First-principles data

Compound & Space group & Functional & Remark & Result \\
\hline
MnIn2SnO6 & R3 & PET-OMat-S (machine-learned potential) & - & cell volume (hexagonal axes) 386.9 Å³; number of formula units Z 3; volume per atom 12.90 Å³ \\
rhombohedral In1 Pb1 & No. 166 & MS2 & - & cell volume (hexagonal axes, Z = 3) 166.1 Å³ \\
hexagonal Ga1 Hf6 Si1 & No. 187 & PET-OMAD-S (machine-learned potential) & - & cell volume (8 atoms) 153.2 Å³ \\
erlichmanite (OsS$_2$) & - & GGA-PBE & - & cell volume 181.4 Å³; number of atoms in the cell 12; volume per atom 15.12 Å³ \\
bcc W & - & SevenNet-l3i5 (machine-learned potential) & - & cell volume (2 atoms) 32.43 Å³ \\
PbSnZn2Se4 & R3m & SevenNet-l3i5 (machine-learned potential) & doubtful: this method may have relaxed the cell to another structure than the given one & cell volume (hexagonal axes, 24 atoms) 638.4 Å³; volume per atom 26.60 Å³ \\
rhombohedral Pb1 Sb2 Te4 & No. 166 & r2SCAN+rVV10 & - & cell volume (hexagonal axes) 700.6 Å³; number of formula units Z 3; volume per atom 33.36 Å³ \\
Ag6F5 & C2/m & r²SCAN & - & cell volume (Z = 2) 316.4 Å³ \\
hexagonal Ge1 Hf1 O4 & No. 187 & PW91 & - & cell volume (12 atoms) 312.4 Å³ \\
Cs2CuP & Cmcm & r2SCAN+rVV10 & - & cell volume 509.4 Å³; number of formula units Z 4 \\
W5Mo & Cmmm & GGA-PBE & - & cell volume (Z = 2) 192.7 Å³ \\
Rh & Fm-3m & GGA-PBE & - & cell volume (4 atoms) 56.28 Å³; volume per atom 14.07 Å³ \\
BeSiO3 & R-3 & r²SCAN & - & cell volume (hexagonal axes) 239.4 Å³; number of formula units Z 6 \\
trigonal S2 Se1 Sn3 & No. 164 & PET-MAD-S 1.6 (machine-learned potential) & - & cell volume 153.6 Å³; number of formula units Z 1 \\
orthorhombic Ba2 Bi1 F1 & No. 62 & r²SCAN & - & cell volume 568.8 Å³; number of formula units Z 4 \\
hexagonal Al1 C2 Se1 Ti4 & No. 187 & AM05 & - & cell volume (8 atoms) 106.7 Å³ \\